Simulation summary

r2SCAN predicts that MoSi2-type PdTi2 (I4/mmm, tetragonal) (at T = 300 K) has a median mean free path of heat-carrying phonons of 54 nm, a median group velocity of heat-carrying phonons of 2.9 km/s and a median τ of heat-carrying phonons of 17 ps.
r2SCAN predicts that carlfriesite (CaO8Te3) (at T = 300 K) has a median mean free path of heat-carrying phonons of 32 nm, a median group velocity of heat-carrying phonons of 2.6 km/s and a median τ of heat-carrying phonons of 10 ps.
r2SCAN gives NaAl(AsO4)F (C2/c) (at 600 K) a median mean free path of heat-carrying phonons of 8.6 nm, a median group velocity of heat-carrying phonons of 3.5 km/s and a median τ of heat-carrying phonons of 2.0 ps.
r2SCAN+U gives CoO4Zn3 (Pmn2_1, orthorhombic) (at T = 300 K) a median mean free path of heat-carrying phonons of 110 nm, a median group velocity of heat-carrying phonons of 2.7 km/s and a median τ of heat-carrying phonons of 43 ps.
r2SCAN+rVV10 gives Sc2GeTe4 (C2/m) (at 300 K) a median mean free path of heat-carrying phonons of 11 nm, a median group velocity of heat-carrying phonons of 1.8 km/s and a median τ of heat-carrying phonons of 6.3 ps.
r2SCAN+U+rVV10 predicts that Br9Cs3Fe2 (P6_3/mmc, hexagonal) (at T = 300 K) has a median mean free path of heat-carrying phonons of 11 nm, a median group velocity of heat-carrying phonons of 1.3 km/s and a median τ of heat-carrying phonons of 7.0 ps.
r2SCAN+U predicts that Ba2La2Mn4O11 (Cmmm, orthorhombic) (at T = 600 K) has a median mean free path of heat-carrying phonons of 17 nm, a median group velocity of heat-carrying phonons of 3.1 km/s and a median τ of heat-carrying phonons of 4.4 ps.
r2SCAN+rVV10 predicts that orthorhombic Ga2Se3 (Imm2) (at 300 K) has a median mean free path of heat-carrying phonons of 44 nm, a median group velocity of heat-carrying phonons of 1.9 km/s and a median τ of heat-carrying phonons of 23 ps.
r2SCAN+U gives CuF6Ni (R-3, rhombohedral) (at T = 600 K) a median mean free path of heat-carrying phonons of 10 nm, a median group velocity of heat-carrying phonons of 3.3 km/s and a median τ of heat-carrying phonons of 2.7 ps.
r2SCAN gives AgNb3O8 (Ibam, orthorhombic) (at T = 300 K) a median mean free path of heat-carrying phonons of 1.8 nm, a median group velocity of heat-carrying phonons of 2.3 km/s and a median τ of heat-carrying phonons of 0.78 ps.
r2SCAN predicts that BaMoO6Pd (P312, trigonal) (at T = 300 K) has a median mean free path of heat-carrying phonons of 11 nm, a median group velocity of heat-carrying phonons of 2.5 km/s and a median τ of heat-carrying phonons of 4.5 ps.
r2SCAN predicts that AsBaFMg (P4/nmm, tetragonal) (at T = 600 K) has a median mean free path of heat-carrying phonons of 8.9 nm, a median group velocity of heat-carrying phonons of 2.0 km/s and a median τ of heat-carrying phonons of 5.2 ps.